Simulation summary

We ran r2SCAN on the Mössbauer signal from 119Sn nuclei in Sn2PdRh3 (space group No. 26) and found that its ⟨δ⟩ relative to CaSnO3 or SnO2 is 1.42 mm/s. We ran r²SCAN+rVV10 on InPb2Na2Br7 (space group No. 44) and found that its electron effective mass is 0.32 m_0.